First-principles data

When GaNi<sub>4</sub>Ge (space group Pmc2<sub>1</sub>) is calculated with r2SCAN+rVV10, the B<sub>0</sub> is 198 GPa.